First-principles data

At the r2SCAN+U level, V<sub>2</sub>OF<sub>5</sub> in P1 shows an effective density of valence states at 300 K of 5.4e+20 per cm³, a distance to the next valence band of its spin of 0.03 eV and a distance to the valence top of the other spin of 2.77 eV. According to r²SCAN, Li2PaUN4 in I-4m2 has an effective density of valence states at 300 K of 8.6e+19 per cm³, a distance to the next valence band of its spin of 2.03 eV and a distance to the valence top of the other spin of 1.12 eV. At the r2SCAN+U level, Sr<sub>2</sub>MnF<sub>6</sub> in P4<sub>2</sub>/mnm shows an effective density of valence states at 300 K of 1.2e+21 per cm³, a distance to the next valence band of its spin of 0.00 eV and a distance to the valence top of the other spin of 2.87 eV. According to r2SCAN+U, CaFe2NpO6 in P1 has an effective density of valence states at 300 K of 7.8e+20 per cm³, a distance to the next valence band of its spin of 0.88 eV and a distance to the valence top of the other spin of 0.03 eV. At the r²SCAN level, Na<sub>2</sub>ScNpS<sub>4</sub> in P2/m shows an effective density of valence states at 300 K of 8.6e+19 per cm³, a distance to the next valence band of its spin of 0.27 eV and a distance to the valence top of the other spin of 2.16 eV. At the r2SCAN+U level, orthorhombic bixbyite manganese(III) oxide shows an effective density of valence states at 300 K of 1.1e+20 per cm³, a distance to the next valence band of its spin of 0.00 eV and a distance to the valence top of the other spin of 2.40 eV. At the r²SCAN level, Rb3Tl2PuO6 in C2/m shows an effective density of valence states at 300 K of 1.9e+20 per cm³, a distance to the next valence band of its spin of 0.03 eV and a distance to the valence top of the other spin of 0.06 eV. According to r²SCAN, Na<sub>3</sub>U<sub>3</sub>NpN<sub>8</sub> in R-3m has an effective density of valence states at 300 K of 6.2e+20 per cm³, a distance to the next valence band of its spin of 0.14 eV and a distance to the valence top of the other spin of 0.15 eV. According to r2SCAN+U, monoclinic SrHfVO5 in C2/c, #15 has an effective density of valence states at 300 K of 1.2e+20 per cm³, a distance to the next valence band of its spin of 0.19 eV and a distance to the valence top of the other spin of 2.28 eV. According to r2SCAN+U, CaVSi<sub>2</sub>O<sub>7</sub> in C2 has an effective density of valence states at 300 K of 4e+20 per cm³, a distance to the next valence band of its spin of 1.05 eV and a distance to the valence top of the other spin of 1.02 eV. According to r2SCAN+rVV10, Eu(NO<sub>3</sub>)(OH)<sub>2</sub> in P2<sub>1</sub> has an effective density of valence states at 300 K of 2.3e+21 per cm³ and a distance to the next valence band of its spin of 0.00 eV. According to r2SCAN+U, V3O5F in P-1 has an effective density of valence states at 300 K of 1.5e+20 per cm³, a distance to the next valence band of its spin of 0.22 eV and a distance to the valence top of the other spin of 1.92 eV. According to r²SCAN, Rb<sub>2</sub>BaPuF<sub>8</sub> in I-4m2 has an effective density of valence states at 300 K of 1.2e+21 per cm³, a distance to the next valence band of its spin of 0.14 eV and a distance to the valence top of the other spin of 1.80 eV. At the r2SCAN+rVV10 level, K<sub>2</sub>Ce<sub>2</sub>HfS<sub>6</sub> in C2/m shows an effective density of valence states at 300 K of 1.2e+21 per cm³, a distance to the next valence band of its spin of 0.00 eV and a distance to the valence top of the other spin of 2.01 eV. At the r2SCAN+rVV10 level, NaLi<sub>2</sub>NpI<sub>6</sub> in R3 shows an effective density of valence states at 300 K of 2e+20 per cm³, a distance to the next valence band of its spin of 0.06 eV and a distance to the valence top of the other spin of 1.16 eV. According to r2SCAN+rVV10, RbNpSe2 in R-3m has an effective density of valence states at 300 K of 1.5e+19 per cm³, a distance to the next valence band of its spin of 0.24 eV and a distance to the valence top of the other spin of 1.83 eV.